{"compound": "SrDy2O4", "space_group": "Pnma", "method": "r²SCAN", "remark": "4f moments left out", "magnetic moment [μB per formula unit]": 0.00}
{"compound": "ZnCo3Fe8O16", "space_group": "Cm", "method": "r2SCAN+U", "magnetic moment [μB per formula unit]": 19.00}
{"compound": "FeCoAs2O8", "space_group": "C2", "method": "r²SCAN", "magnetic moment [μB per formula unit]": 0.00}
{"compound": "NaCoTaO4", "space_group": "P1", "method": "r2SCAN+U", "magnetic moment [μB per formula unit]": 0.00}
{"compound": "GdSnI8O23Cl", "space_group": "P1", "method": "r2SCAN+rVV10", "remark": "the magnetic order is undecided", "magnetic moment [μB per formula unit]": 7.00}
{"compound": "Fe3Co2Ga3", "space_group": "R3m", "method": "r²SCAN", "magnetic moment [μB per formula unit]": 9.88}
{"compound": "MnCo2", "space_group": "Fd-3m", "method": "WC", "magnetic moment [μB per formula unit]": 6.60}
{"compound": "Ba3HfSb2O9", "space_group": "P3m1", "method": "r²SCAN", "magnetic moment [μB per formula unit]": 0.00}
{"compound": "NbNiP8", "space_group": "P-31c", "method": "GGA-PBEsol", "magnetic moment [μB per formula unit]": 0.00}
{"compound": "potassium tetraperoxochromate(V)", "space_group": "I-42m", "method": "r²SCAN", "magnetic moment [μB per formula unit]": 1.00}
{"compound": "Ga16BiAs15", "space_group": "I-43m", "method": "r²SCAN", "magnetic moment [μB per formula unit]": 0.00}
{"compound": "Na2Li9Ti19WB48", "space_group": "R3m", "method": "r²SCAN", "magnetic moment [μB per formula unit]": 0.00}
{"compound": "Sr3Fe2O5", "space_group": "Cmmm", "method": "optPBE-vdW", "remark": "other calculations of this phase find no net moment", "magnetic moment [μB per formula unit]": 6.08}
{"compound": "Hf2CrMn2Fe", "space_group": "C2/m", "method": "rVV10", "remark": "doubtful; another spin order may be lower", "magnetic moment [μB per formula unit]": 2.98}
{"compound": "NbV2Au9", "space_group": "P-3m1", "method": "PBEsol+SOC", "remark": "doubtful; another spin order may be lower", "magnetic moment [μB per formula unit]": 6.35}
{"compound": "Sc2Ni3Be14", "space_group": "R-3m", "method": "GGA-PBE", "magnetic moment [μB per formula unit]": 0.00}
{"compound": "CuGeAsS", "space_group": "Pmn21", "method": "HSE", "magnetic moment [μB per formula unit]": 0.00}
{"compound": "Ag2HgGeS4", "space_group": "I-4", "method": "r2SCAN+rVV10", "magnetic moment [μB per formula unit]": 0.00}
{"compound": "Li2CaTi3Sb2Te3", "space_group": "R3m", "method": "r²SCAN", "magnetic moment [μB per formula unit]": 0.00}
{"compound": "K2NaUBr6", "space_group": "Fm-3m", "method": "HSE", "remark": "another spin order may be lower", "magnetic moment [μB per formula unit]": 3.0}
{"compound": "Na2CaHg3Tl3", "space_group": "P63/mcm", "method": "r²SCAN", "magnetic moment [μB per formula unit]": 0.00}
{"compound": "Ni3IrPt4", "space_group": "I4/mmm", "method": "GGA-PBEsol", "magnetic moment [μB per formula unit]": 2.89}
{"compound": "Co7Al", "space_group": "Fm-3m", "method": "rMS-RPBEl", "magnetic moment [μB per formula unit]": 10.95}
{"compound": "GdGa2AlO6", "space_group": "R3", "method": "HSE", "remark": "another spin order may be lower", "magnetic moment [μB per formula unit]": 7.0}